First-principles data

* rock-salt LiI: PET-OMAD-S (machine-learned potential) unit cell volume (8 atoms) 205.2 Å³, volume per atom 25.65 Å³
* NaSc2NbO6 in R3: HSE06 unit cell volume (hexagonal axes, 30 atoms) 361.8 Å³, volume per atom 12.06 Å³
* LiAg3C4N4S4 in P1, No. 1: PBEsol unit cell volume (Z = 1) 277.0 Å³
* K2TiMoO6 in Amm2, No. 38: PBEsol unit cell volume 249.8 Å³, number of atoms in the cell 20
* AcWN3 in P41, No. 76: HSE06 volume of the conventional unit cell 268.4 Å³, number of atoms in the cell 20
* Y2FeGa6 in Fm-3m: PET-OMat-S (machine-learned potential) unit cell volume (36 atoms) 665.1 Å³, volume per atom 18.48 Å³
* alpha-Zr in P63/mmc, No. 194: EAM (force field) unit cell volume (2 atoms) 46.84 Å³
* Li2B3O4N in Pm, No. 6: r2SCAN unit cell volume (Z = 2) 136.0 Å³
* CuSbTe2 in R-3m, No. 166: PBEsol+SOC cell volume (hexagonal axes) 295.0 Å³, number of atoms in the cell 12, volume per atom 24.58 Å³
* CeCoIn5 in P4/mmm, No. 123: r2SCAN unit cell volume 160.9 Å³, number of atoms in the cell 7
* titanite-type CaSi2O5 in C2/c: r²SCAN0 volume of the conventional unit cell (Z = 4) 315.8 Å³
* Y3Ir2Cu in P4/mmm, No. 123: r2SCAN unit cell volume 121.6 Å³, number of atoms in the cell 6
* zinc-blende BAs: GFN1-xTB (tight binding) cell volume (8 atoms) 104.5 Å³
* Cs2AgSbBr6 double perovskite in Fm-3m: PBEsol cell volume 1359 Å³, number of formula units Z 4
* Hf2TiN3 in I4/mmm, No. 139: HISS conventional cell volume (Z = 2) 130.8 Å³
* Hf2MoC2N in Imm2: r2SCAN unit cell volume 138.7 Å³, number of formula units Z 2
* YLuHgO2 in I4mm, No. 107: r2SCAN cell volume V (Z = 2) 179.0 Å³
* MgSi20As24 in C2/m: r²SCAN+rVV10 unit-cell volume (Z = 2) 2026 Å³
* Ti3Ir2NiPb2Si in Amm2: r2SCAN unit cell volume (Z = 2) 308.4 Å³
* GeCr2VSe4S2 in P1: PBEsol unit cell volume (10 atoms) 188.8 Å³
* Cr8C7P in C2: PBEsol volume of the unit cell 266.0 Å³, number of formula units Z 2
* GeInSbTe4 in R3m, No. 160: rVV10 volume of the unit cell (hexagonal axes) 662.6 Å³, number of formula units Z 3
* Nb2Be in I4/mcm, No. 140: r2SCAN cell volume (12 atoms) 178.1 Å³
* CaZnHf2N4 in R3m, No. 160: r2SCAN unit cell volume (hexagonal axes) 301.9 Å³, number of atoms in the cell 24